Simulation summary

## trigonal Al2Se3 in P3m1, no. 156
r2SCAN+rVV10 shifted to the HSE06 gap results
no(589 nm): 2.64
refractive index n in the crystallographic c direction at λ = 589 nm: 2.74

## monoclinic VCa5O6 in C2/m, no. 12
r2SCAN+U results
energy above the convex hull: 28 meV/atom
density: 3.68 g/cm³

## rhombohedral AlFeLa2O6 in R-3, no. 148
r2SCAN+U shifted to the HSE06 gap results
no(589 nm): 2.18
refractive index n in the crystallographic c direction at λ = 589 nm: 2.14

## TiIr3(110) (Pm-3m)/Pd3S(110) (Cmcm), lattice match 3
r2SCAN+rVV10 results
ideal work of separation: 3.99 J/m2
minimum atom–atom distance between film and substrate: 2.39 Å
contact potential Vc: -0.828 eV

## rhombohedral Al3InAs4 in R3m, no. 160
r2SCAN+rVV10 results
formation energy per atom: -0.53 eV per atom

## (100) orthorhombic Si3C2Ge surface in Pmn2_1, no. 31, film thickness 7.8 Å
GGA-PBEsol results
surface ionization potential: 4.96 eV

## orthorhombic Hg4S3Te in Amm2, no. 38
HSE results
volume per atom: 28.2 Å3/atom

## tetragonal Co2O5P in I4_1/amd, no. 141
r²SCAN results
AFM–PM transition temperature TN: 460 K
molecular-field ordering temperature: 647 K
Curie–Weiss temperature: -234 K
spin-wave bandwidth: 140 meV
largest spin-wave velocity: 34 km s⁻¹
min. magnon speed: 23 km s⁻¹